Computed values

| Formula | Symmetry | Theory | τ_Drude (300 K, r2SCAN, SOC-corrected where applicable) [fs] | Electrical resistivity due to phonon scattering at 77 K in the Ziman approximation, using r2SCAN with any correction for spin-orbit interaction [μΩ·cm] | Plasma frequency ω_p (r²SCAN, with any spin-orbit correction) [eV] | Temperature coefficient of the phonon-limited resistivity at room temperature (r2SCAN, with any spin-orbit correction) [% per K] | Resistivity anisotropy ρ_max/ρ_min | ρ_ph(300 K) along the most conductive axis [μΩ·cm] |
|---|---|---|---|---|---|---|---|---|
| MgAg5 | P-62m | r²SCAN | 22.3 | 0.62 | 8.20 | 0.350 | 1.13 | 3.01 |